First-principles data

When Cd₄SSe₂Te (P4mm) is calculated with LDA, the volume of the conventional unit cell is 182.0 Å³ and the number of formula units Z is 1. When C16H10ZnN4S4 (C2) is calculated with MACE-MPA-0+D3(BJ) (machine-learned potential) (remark: doubtful: it relaxed to a cell whose proportions differ from the given one's by over 8%), the volume of the unit cell (Z = 2) is 868.1 Å³. When ZrOTe (P2₁3) is calculated with r2SCAN+rVV10, the cell volume is 222.0 Å³, the number of formula units Z is 4 and the volume per atom is 18.50 Å³. We ran r²SCAN on the Ta-Tl compound Ta₂Tl (I4/mmm) and found that its volume of the unit cell is 116.9 Å³ and its number of formula units Z is 2.